Calculations on BrCl₃H₂U₂ (P3m1) with r2SCAN+rVV10 yield a mean atomic volume of 22.0 Å³/atom.

With r²SCAN, we obtain for Al₂Cu₃Pd₄ (P3̄m1) a calculated bandgap of 0.00 eV.

Calculations on nickel at the gallium position (Ni_Ga) in calcium selenogallate (I422) with r2SCAN+rVV10 with HSE06 band edges yield a number of unpaired electrons in the -1 charge state of 2 and a number of unpaired electrons in the -2 charge state of 1.

Calculations on CeGeNi (P6₃/mmc) with r²SCAN yield a G of 38.1 GPa, a Young's modulus of 101 GPa, a transverse contraction ratio of 0.33, a crystallographic density Dx of 7.84 g cm⁻³, a bulk modulus B of 91.4 GPa and an A^U of 0.35.